Computed values

1. Sc2Hf4C3S3 (C2/c): DFT (r2SCAN) states at Fermi level with spin-orbit coupling 0.36 per eV per atom, cohesive energy with spin-orbit coupling 6.84 eV/atom
2. YRhPdAu (No. 47): DFT (r2SCAN) states at Fermi level with spin-orbit coupling 0.53 per eV per atom
3. Y₈Sn₅P (No. 82): DFT (r2SCAN) states at Fermi level with spin-orbit coupling 0.61 per eV per atom
4. Hf₄Zr₃In (No. 71): DFT (r2SCAN) states at Fermi level with spin-orbit coupling 0.98 per eV per atom
5. ScRhAu2 (I4/mmm): DFT (r2SCAN) states at Fermi level with spin-orbit coupling 0.27 per eV per atom
6. La2NiRhSn4 (Amm2): DFT (r2SCAN) states at Fermi level with spin-orbit coupling 0.46 per eV per atom
7. Hf4Rh7Sn6 (Im-3m): DFT (r2SCAN) states at Fermi level with spin-orbit coupling 0.40 per eV per atom
8. AuZn₅ (No. 189): DFT (r2SCAN) states at Fermi level with spin-orbit coupling 0.15 per eV per atom
9. Fe₂Ni₂PdPt₂ (No. 12): DFT (r2SCAN) states at Fermi level with spin-orbit coupling 0.83 per eV per atom
10. Ca₂Bi (No. 129): r²SCAN+rVV10 states at Fermi level with spin-orbit coupling 0.12 per eV per atom
11. InGeTe₂ (No. 166): r²SCAN+rVV10 states at Fermi level with spin-orbit coupling 0.38 per eV per atom
12. La₄Ir₂Br (No. 166): r²SCAN+rVV10 states at Fermi level with spin-orbit coupling 0.62 per eV per atom
13. CaIr₂Ga₂ (No. 139): DFT (r2SCAN) states at Fermi level with spin-orbit coupling 0.24 per eV per atom
14. LiPd₄HgP (No. 123): DFT (r2SCAN) states at Fermi level with spin-orbit coupling 0.24 per eV per atom
15. CaIn₂Bi₂ (No. 194): r²SCAN+rVV10 states at Fermi level with spin-orbit coupling 0.10 per eV per atom
16. Ti₃Pt₄ (No. 148): DFT (r2SCAN) states at Fermi level with spin-orbit coupling 0.67 per eV per atom, cohesive energy with spin-orbit coupling 5.88 eV/atom
17. Rb2K3TeO6 (C2/m): DFT (r2SCAN) states at Fermi level with spin-orbit coupling 0.80 per eV per atom
18. Tl2Co3ScF12 (C2/m): r²SCAN+U states at Fermi level with spin-orbit coupling 0.47 per eV per atom
19. La₂Ni₄GaSn₃ (No. 115): DFT (r2SCAN) states at Fermi level with spin-orbit coupling 0.70 per eV per atom
20. Ti₈PtSn₂ (No. 12): DFT (r2SCAN) states at Fermi level with spin-orbit coupling 0.85 per eV per atom
21. Ag4HgF12 (Immm): DFT (r2SCAN) states at Fermi level with spin-orbit coupling 0.12 per eV per atom
22. Ni3Fe2Sb(PO4)6 (R3): r²SCAN+U states at Fermi level with spin-orbit coupling 0.18 per eV per atom
23. 1T-chromium ditelluride (No. 164): r²SCAN+rVV10 states at Fermi level with spin-orbit coupling 0.44 per eV per atom
24. Fe₃Rh₄Ir (No. 51): DFT (r2SCAN) states at Fermi level with spin-orbit coupling 0.75 per eV per atom, cohesive energy with spin-orbit coupling 5.26 eV/atom
25. HfNi₅ (No. 65): DFT (r2SCAN) states at Fermi level with spin-orbit coupling 0.98 per eV per atom, cohesive energy with spin-orbit coupling 5.06 eV/atom
26. CaPt₄Zn₄ (No. 137): DFT (r2SCAN) states at Fermi level with spin-orbit coupling 0.38 per eV per atom, cohesive energy with spin-orbit coupling 3.77 eV/atom
27. NiCo₂Te₆ (No. 162): r²SCAN+rVV10 states at Fermi level with spin-orbit coupling 0.38 per eV per atom
28. AlIr₂O₆ (No. 150): DFT (r2SCAN) states at Fermi level with spin-orbit coupling 0.39 per eV per atom, cohesive energy with spin-orbit coupling 5.26 eV/atom
29. HfZrCo (No. 70): DFT (r2SCAN) states at Fermi level with spin-orbit coupling 0.99 per eV per atom, cohesive energy with spin-orbit coupling 5.58 eV/atom
30. Mg₃In₂Sn₄ (No. 12): DFT (r2SCAN) states at Fermi level with spin-orbit coupling 0.42 per eV per atom
31. Sr4Pt3Si (Pmm2): DFT (r2SCAN) states at Fermi level with spin-orbit coupling 0.42 per eV per atom
32. Ba₄Au₃Br (No. 65): DFT (r2SCAN) states at Fermi level with spin-orbit coupling 0.33 per eV per atom